Q: What does r2SCAN give for YNiSi in Pnma?
A: The magnetic moment per atom is 0.00 μ_B/atom.